{"formula": "SrCaTiGeO6", "sg": "Pc", "xc": "r2SCAN", "cell volume V [Å³]": 222.6, "number of formula units Z": 2, "volume per atom [Å³]": 11.13}
{"formula": "Zr4TiRuN6", "sg": "Amm2", "xc": "PET-OMat-S (machine-learned potential)", "volume of the conventional unit cell [Å³]": 281.2, "number of formula units Z": 2}
{"formula": "GdSiBO5", "sg": "P31", "xc": "r2SCAN", "volume of the conventional unit cell (Z = 3) [Å³]": 257.3, "volume per atom [Å³]": 10.72}
{"formula": "SrSnGeSe3S", "sg": "Ama2", "xc": "r2SCAN", "conventional cell volume (Z = 4) [Å³]": 782.6, "volume per atom [Å³]": 27.95}
{"formula": "NaScO2", "sg": "Fddd", "xc": "r2SCAN", "cell volume (Z = 24) [Å³]": 1092}
{"formula": "CsHgInCl6", "sg": "P312", "xc": "PBEsol", "conventional cell volume [Å³]": 302.6, "number of atoms in the cell": 9}
{"formula": "CrCo6Ga5", "sg": "Cmmm", "xc": "r2SCAN", "unit cell volume [Å³]": 279.6, "number of formula units Z": 2}
{"formula": "AlPt2Ga", "sg": "I4/mmm", "xc": "PBEsol", "unit cell volume [Å³]": 116.0, "number of formula units Z": 2, "volume per atom [Å³]": 14.50}
{"formula": "BaCa2PAs", "sg": "P4mm", "xc": "SevenNet-l3i5 (machine-learned potential)", "unit cell volume [Å³]": 186.2, "number of atoms in the cell": 5}
{"formula": "Sb2SiTe4", "sg": "R-3m", "xc": "HSE06+D3", "unit cell volume (hexagonal axes) [Å³]": 590.7, "number of atoms in the cell": 21, "volume per atom [Å³]": 28.13}
{"formula": "CsAgCdO2", "sg": "C2/m", "xc": "PBEsol", "unit cell volume [Å³]": 402.9, "number of formula units Z": 4, "volume per atom [Å³]": 20.14}
{"formula": "Ti2Nb3Co5", "sg": "P4/mmm", "xc": "HSE06", "volume of the unit cell [Å³]": 132.3, "number of atoms in the cell": 10}
{"formula": "Cs2LiIrO6", "sg": "Fm-3m", "xc": "HSE06", "volume of the conventional unit cell [Å³]": 624.3, "number of formula units Z": 4}
{"formula": "NaV2O5", "sg": "Pmmn", "xc": "r2SCAN+D4", "volume of the conventional unit cell [Å³]": 190.4, "number of formula units Z": 2}
{"formula": "ScFe6Ga6", "sg": "Immm", "xc": "r2SCAN", "cell volume V [Å³]": 359.8, "number of formula units Z": 2}
{"formula": "NdAgCl4", "sg": "P4/nbm", "xc": "r2SCAN+rVV10", "volume of the conventional unit cell (Z = 2) [Å³]": 300.4}
{"formula": "Tl2Ag2TeS", "sg": "P21/m", "xc": "r2SCAN+rVV10", "conventional cell volume [Å³]": 297.7, "number of formula units Z": 2, "volume per atom [Å³]": 24.81}
{"formula": "YHfInGa", "sg": "F-43m", "xc": "r2SCAN", "conventional cell volume (Z = 4) [Å³]": 355.2}
{"formula": "YBiSe3", "sg": "Cmc21", "xc": "LDA", "volume of the conventional unit cell [Å³]": 543.0, "number of formula units Z": 4, "volume per atom [Å³]": 27.15}
{"formula": "B2 RhGa", "sg": "Pm-3m", "xc": "HSE06", "volume of the conventional unit cell (Z = 1) [Å³]": 26.97}
{"formula": "ilmenite-type MgGeO3", "sg": "R-3", "xc": "PBEsol", "unit cell volume (hexagonal axes, Z = 6) [Å³]": 293.4}
{"formula": "YIr(BO3)2", "sg": "R-3", "xc": "HSE06", "cell volume (hexagonal axes) [Å³]": 314.4, "number of atoms in the cell": 30, "volume per atom [Å³]": 10.48}
{"formula": "rutile SnO2", "sg": "P42/mnm", "xc": "LDA", "conventional cell volume [Å³]": 70.34, "number of formula units Z": 2}
{"formula": "ScIn2Al2N5", "sg": "Cm", "xc": "PET-MAD-S 1.6+D3(BJ) (machine-learned potential)", "volume of the conventional unit cell [Å³]": 259.5, "number of formula units Z": 2}